[Boltzmann equation in r2SCAN] Cl4NaSc (Pbcn): share of the lattice thermal conductivity that is tunnelling between modes at 300 K by the Boltzmann equation in r2SCAN = 34.32 %, ratio of the best direction's lattice thermal conductivity to the worst's at 300 K by the Boltzmann equation in r2SCAN = 1.75, lattice thermal conductivity in its worst direction at 300 K by the Boltzmann equation in r2SCAN = 0.63 W/(m K), mean width of the phonons, as a share of their frequency, at 300 K by the Boltzmann equation in r2SCAN = 5.90 %, mean lattice thermal conductivity at 300 K by the Boltzmann equation in r2SCAN = 0.81 W/(m K), mean lattice thermal conductivity in r2SCAN at 300 K in grains of 20 nm = 0.63 W/(m K)
[Boltzmann equation in r2SCAN] GeO6Te2 (P21/c): share of the lattice thermal conductivity that is tunnelling between modes at 300 K by the Boltzmann equation in r2SCAN = 2.74 %, ratio of the best direction's lattice thermal conductivity to the worst's at 300 K by the Boltzmann equation in r2SCAN = 2.48, lattice thermal conductivity in its worst direction at 300 K by the Boltzmann equation in r2SCAN = 4.55 W/(m K), mean width of the phonons, as a share of their frequency, at 300 K by the Boltzmann equation in r2SCAN = 1.31 %, mean lattice thermal conductivity in r2SCAN at 300 K = 7.35 W/(m K)
[Boltzmann equation in r2SCAN] AlBeO6ScTi (P21/c): share of the lattice thermal conductivity that is tunnelling between modes at 300 K by the Boltzmann equation in r2SCAN = 10.60 %, ratio of the best direction's lattice thermal conductivity to the worst's at 300 K by the Boltzmann equation in r2SCAN = 1.20, lattice thermal conductivity in its worst direction at 300 K by the Boltzmann equation in r2SCAN = 7.23 W/(m K), mean width of the phonons, as a share of their frequency, at 300 K by the Boltzmann equation in r2SCAN = 1.66 %, mean lattice thermal conductivity in r2SCAN at 300 K = 7.9 W/(m K)
[Boltzmann equation in r2SCAN+rVV10] OSb2Se2 (C2/m): share of the lattice thermal conductivity that is tunnelling between modes at 300 K by the Boltzmann equation in r2SCAN = 10.00 %, ratio of the best direction's lattice thermal conductivity to the worst's at 300 K by the Boltzmann equation in r2SCAN = 6.04, lattice thermal conductivity in its worst direction at 300 K by the Boltzmann equation in r2SCAN = 0.74 W/(m K), mean width of the phonons, as a share of their frequency, at 300 K by the Boltzmann equation in r2SCAN = 5.50 %, mean lattice thermal conductivity at 300 K by the Boltzmann equation in r2SCAN = 2.12 W/(m K)
[Boltzmann equation in r2SCAN] Cd2GeP4Sn (I-4): share of the lattice thermal conductivity that is tunnelling between modes at 300 K by the Boltzmann equation in r2SCAN = 0.38 %, ratio of the lattice thermal conductivity in r2SCAN at 300 K in the best direction to that in the worst = 1.08, lattice thermal conductivity in r2SCAN at 300 K in the worst direction = 12.96 W/(m K), mean width of the phonons, as a share of their frequency, in r2SCAN at 300 K = 0.6 %, mean lattice thermal conductivity at 300 K by the Boltzmann equation in r2SCAN = 13.63 W/(m K)
[Boltzmann equation in r2SCAN+rVV10] BeGeSb2 (I-42d): share of the lattice thermal conductivity that is tunnelling between modes at 300 K by the Boltzmann equation in r2SCAN = 0.25 %, ratio of the best direction's lattice thermal conductivity to the worst's at 300 K by the Boltzmann equation in r2SCAN = 1.06, lattice thermal conductivity in its worst direction at 300 K by the Boltzmann equation in r2SCAN = 35.83 W/(m K), mean width of the phonons, as a share of their frequency, at 300 K by the Boltzmann equation in r2SCAN = 0.36 %, mean lattice thermal conductivity at 300 K by the Boltzmann equation in r2SCAN = 37.37 W/(m K)
[Boltzmann equation in r2SCAN] Bi7Cs3Se12 (Cm): share of the lattice thermal conductivity that is tunnelling between modes at 300 K by the Boltzmann equation in r2SCAN = 34.83 %, ratio of the best direction's lattice thermal conductivity to the worst's at 300 K by the Boltzmann equation in r2SCAN = 2.87, lattice thermal conductivity in its worst direction at 300 K by the Boltzmann equation in r2SCAN = 0.31 W/(m K), mean width of the phonons, as a share of their frequency, at 300 K by the Boltzmann equation in r2SCAN = 6.45 %, mean lattice thermal conductivity at 300 K by the Boltzmann equation in r2SCAN = 0.61 W/(m K)
[Boltzmann equation in r2SCAN+rVV10] HfO2 (P-3m1): share of the lattice thermal conductivity that is tunnelling between modes at 300 K by the Boltzmann equation in r2SCAN = 1.00 %, mean width of the phonons, as a share of their frequency, at 300 K by the Boltzmann equation in r2SCAN = 2.50 %